Calculated properties

Crystal & Symmetry & System & Functional & Computed band gap [eV] \\
\hline
LiIn(CO3)2 & R-3 & - & HSE06 hybrid DFT & 5.4 \\
CoTaSc$_2$ & Imm2 & -1% biaxial strain parallel to (010) & r2SCAN+rVV10 & 0.0 \\